Simulation summary

Sr2Al2S5 (Cmcm) by HSE06 → unit cell volume (72 atoms) 1824 Å³
ZrTa2C3 (P-3m1) by PBE → volume of the unit cell 70.47 Å³, number of atoms in the cell 6
Ag (Fm-3m) by LDA → unit cell volume (4 atoms) 64.23 Å³, volume per atom 16.06 Å³
ScSb3S6 (P21/m) by r2SCAN → unit-cell volume (20 atoms) 509.4 Å³
hafnium nitride (Hf6N5) (P63/mcm) by r2SCAN → volume of the conventional unit cell 282.3 Å³, number of atoms in the cell 22
GeSb4As3 (R3m) by r2SCAN → unit cell volume (hexagonal axes, 24 atoms) 641.0 Å³
stannite Cu2HgSiTe4 by r2SCAN → unit cell volume (Z = 2) 448.1 Å³
FeGe2TaO8 (Pm) by r²SCAN+U → volume of the unit cell 123.6 Å³, number of atoms in the cell 12
barium zinc oxide (BaZn3O4) (Cmc21) by r2SCAN → unit-cell volume (32 atoms) 431.0 Å³, volume per atom 13.47 Å³
In5NAs4 (R3m) by PET-OMAD-S (machine-learned potential) → unit cell volume (hexagonal axes) 765.9 Å³, number of atoms in the cell 30
LiTaO3 (Cmcm) by PBEsol → unit cell volume (20 atoms) 277.4 Å³, volume per atom 13.87 Å³
intermetallic PtCu2 (P2/m) by r2SCAN → cell volume V 154.3 Å³, number of atoms in the cell 12